First-principles data

Calculations on the (110) face of TiRuFeAl intermetallic in F$\bar{4}$3m (thickness t = 8.4 Å) with PBEsol+DMFT yield an electronic heat capacity coefficient γ of 20.844 mJ/(mol K²).
With PBEsol+DMFT, we obtain for hafnium rhodium carbide (Hf$_{2}$Rh$_{6}$C) in Fm$\bar{3}$m an electronic heat capacity coefficient γ of 17.217 mJ/(mol K²).
With PBEsol+DMFT, we obtain for lanthanum titanium aluminum germanide (LaTiAlGe$_{2}$) in I$\bar{4}$m2 an electronic heat capacity coefficient γ of 9.010 mJ/(mol K²).
With r²SCAN+U, we obtain for thallium copper fluoride (TlCu$_{4}$F$_{7}$) in Immm an energy above hull of 107 meV/atom, a states at Fermi level of 0.38 per eV per atom, an unenhanced Sommerfeld coefficient of 10.8 mJ/(mol K²), a density of 6.17 g/cm³ and a formation energy with spin-orbit coupling of -1.622 eV/atom.
Calculations on NiAsSe in Pca2$_{1}$ with r²SCAN yield an energy above hull of 0.0 meV/atom, a cohesive energy of 3.66 eV/atom, a states at Fermi level of 0.54 per eV per atom, an unenhanced Sommerfeld coefficient of 3.84 mJ/(mol K²) and a density of 7.08 g/cm³. Measurements on NiAsSe (jolliffeite, Pa-3) find a density of 7.1 g/cm³.
With r²SCAN+rVV10, harmonic, at constant volume, we obtain for ordered InAs$_{0.875}$P$_{0.125}$ in F$\bar{4}$3m a harmonic heat capacity at 298 K by r2SCAN of 47.2 J/(mol K).
With GGA-PBEsol, we obtain for BaAl$_{4}$ intermetallic in I4/mmm a lowest optical phonon at the zone centre (negative if imaginary) of 79.19 cm⁻¹, a heat capacity at constant pressure at 300 K of 117.60 J/(mol K) and an entropy at 298.15 K of 155.10 J/(mol K).
Calculations on La$_{4}$Ni$_{2}$In$_{5}$ intermetallic in P2/m with r²SCAN yield an energy above hull of 110 meV/atom, a cohesive energy of 3.86 eV/atom, a states at Fermi level of 0.72 per eV per atom, an unenhanced Sommerfeld coefficient of 18.8 mJ/(mol K²) and a density of 7.12 g/cm³.